Calculated properties

SrV4O8 in C2/m / HSE06 / high-frequency dielectric constant ε∞ 4.36 / refractive index 2.09 / Δn 0.689 / sub-bandgap reflectance 0.124 / electronic contribution to the polarizability 22.3 Å³ per formula unit